Simulation summary

| crystal | space group | case | functional | volume per atom [Å³ per atom] |
|---|---|---|---|---|
| rhombohedral In6NP4As | R3 | ε_biax = -2% in the (0001) plane | DFT-PBEsol | 23.1 |